Task: estimate the r2SCAN+rVV10 result for C15H11NS (Cmc21).
Answer: mean Bader charge on carbon atoms 0.03 e, mean Bader charge on nitrogen atoms -1.38 e and mean Bader charge on sulfur atoms 0.18 e

Q: What does DFT (r2SCAN) give for Zr5InSb3 (P63/mcm)?
A: The mean Bader charge on zirconium atoms is 1.11 e, the mean Bader charge on indium atoms is -0.93 e and the mean Bader charge on antimony atoms is -1.54 e.

Q: What does DFT (r2SCAN) give for BaSrCaAu2 (C2/m)?
A: The mean Bader charge on barium atoms is 1.09 e, the mean Bader charge on strontium atoms is 1.16 e, the mean Bader charge on calcium atoms is 1.31 e and the mean Bader charge on gold atoms is -1.78 e.

Q: What does DFT (r2SCAN) give for half-Heusler ZrNiSn (F-43m)?
A: The mean Bader charge on zirconium atoms is 1.56 e, the mean Bader charge on nickel atoms is -1.14 e and the mean Bader charge on tin atoms is -0.42 e.

Q: What does r2SCAN+U give for MgNiPt2O6 (Cmmm)?
A: The mean Bader charge on magnesium atoms is 1.77 e, the mean Bader charge on nickel atoms is 1.08 e, the mean Bader charge on platinum atoms is 1.62 e and the mean Bader charge on oxygen atoms is -1.02 e.

Task: estimate the DFT (r2SCAN) result for CaPtO3 (P6322).
Answer: mean Bader charge on calcium atoms 1.64 e, mean Bader charge on platinum atoms 1.48 e and mean Bader charge on oxygen atoms -1.04 e

Q: What does DFT (r2SCAN) give for ZrNb4Mo (C2/m)?
A: The mean Bader charge on zirconium atoms is 0.99 e, the mean Bader charge on niobium atoms is -0.02 e and the mean Bader charge on molybdenum atoms is -0.93 e.

Q: What does DFT (r2SCAN) give for MgIn2F4 (C2/c)?
A: The mean Bader charge on magnesium atoms is 1.79 e, the mean Bader charge on indium atoms is 0.86 e and the mean Bader charge on fluorine atoms is -0.88 e.